First-principles data

| formula | symmetry | functional | cohesive energy per atom with spin-orbit coupling (SOC) [eV/atom] |
|---|---|---|---|
| triclinic PtRhF₆ | P-1 | DFT-r2SCAN | 3.52 |
| HfNCl | R-3m | r2SCAN+rVV10 | 6.33 |
| triclinic Rb₂W₂O₃(O₂)₄·3H₂O | P-1 | DFT-r2SCAN | 4.29 |
| YSc2IrO8 | Cmmm | DFT-r2SCAN | 6.00 |